First-principles data

compound & symmetry & observed & functional & remark & result \\
\hline
Br$_2$PPb$_4$Sb & P2/m, #10 & - & r2SCAN & - & density 7.429 g/cm³; mean distance to the nearest neighbour 3.053 Å; lattice constant a 7.665 Å; lattice constant b 4.437 Å; lattice constant c 7.935 Å; β of the conventional cell 109.0 ° \\
Cd$_2$MgP$_2$ & P-3m1, #164 & - & r2SCAN+rVV10 & - & density 5.08 g/cm³; energy above competing phases 42 meV/atom; cohesive energy 2.62 eV/atom \\
RuSi2 & C2/m & - & r2SCAN & - & density 6.25 g/cm³; energy above competing phases 73 meV/atom; cohesive energy 5.70 eV/atom; states at Fermi level 0.16 per eV per atom \\
K3U4O12 & Im-3m & - & r2SCAN+rVV10 & - & density 6.81 g/cm³; energy above competing phases 31 meV/atom; cohesive energy 6.43 eV/atom \\
As$_2$In$_2$Sr & P6$_3$/mmc, #194 & - & r2SCAN+rVV10 & - & density 5.52 g/cm³; energy above competing phases -61 meV/atom; cohesive energy 3.47 eV/atom \\
Bi$_3$S$_6$Y & R-3m, #166 & - & r2SCAN+rVV10 & - & density 5.80 g/cm³; energy above competing phases 53 meV/atom; cohesive energy 3.94 eV/atom \\
Na$_3$LaN & P4/nmm & - & r2SCAN & - & density 2.48 g/cm³; cohesive energy 2.97 eV/atom; states at Fermi level 0.308 per eV per atom \\
RhRuSc$_2$ & Fm-3m, #225 & - & r2SCAN & - & density 7.46 g/cm³; energy above competing phases -4 meV/atom; cohesive energy 5.79 eV/atom; states at Fermi level 0.47 per eV per atom \\
a-Hf$_{0.51}$Zr$_{0.39}$Ti$_{0.1}$O$_2$ & - & - & r2SCAN+rVV10 & a learned potential made the glass & density 7.359 g/cm³; Young's modulus 135.603 GPa; mean coordination of the cations 6.390; mean bond length 2.106 Å; formation energy -3.650 eV/atom \\
GaNO$_6$Zn$_2$ & P2$_1$/c, #14 & - & r2SCAN+rVV10 & - & density 4.52 g/cm³; energy above competing phases 57 meV/atom; cohesive energy 4.12 eV/atom \\
HgIn$_2$Pt$_3$ & P4/mmm, #123 & - & PBEsol & - & density 16.18 g/cm³; mean distance to the nearest neighbour 2.823 Å; lattice constant a 3.054 Å; mean distance from the Hg site to its 12 nearest neighbours 2.964 Å \\
amorphous As21Si15Te64 & - & - & r2SCAN+rVV10 & a learned potential made the glass & density 4.92 g/cm³ \\
AlNaO$_4$Si & I-4, #82 & AlNaO4Si (carnegieite (triclinic)): density 2.51 g/cm³ & r2SCAN & - & density 2.541 g/cm³; mean distance to the nearest neighbour 1.751 Å; lattice constant a 4.982 Å; lattice constant c 7.481 Å; mean distance from the Na site to its 4 nearest neighbours 2.382 Å \\
orthorhombic O$_2$W & Pnma, #62 & O2W (monoclinic, P21/c): density 10.8 g/cm³ (298 K) & r2SCAN+U & - & density 10.94 g/cm³ \\
amorphous Hf60La21Si10Zr9 oxide & - & - & r2SCAN+rVV10 & a learned potential made the glass & density 7.626 g/cm³; Young's modulus 123.569 GPa; mean coordination of the cations 6.272; mean bond length 2.174 Å; formation energy -3.670 eV/atom \\
GaNaO$_8$W$_2$ & C2/c, #15 & - & r2SCAN+U & - & density 7.22 g/cm³; energy above competing phases -8 meV/atom \\